DFT results

BiSb3Te6 (Imm2, orthorhombic)
functional: GGA-PBEsol
conventional cell volume (Z = 2): 621.5 Å³

AgCuLa2Sb4 (P-4m2, tetragonal)
functional: GGA-PBE
cell volume V: 208.6 Å³
number of formula units Z: 1
volume per atom: 26.08 Å³

Ni2Rh3 (C2/m, monoclinic)
functional: r2SCAN meta-GGA
cell volume V: 126.8 Å³
number of atoms in the cell: 10

C2N2VZr3 (R-3m, rhombohedral)
functional: r2SCAN meta-GGA
remark: not the ground state; doubtful
unit-cell volume (hexagonal axes): 280.4 Å³
number of atoms in the cell: 24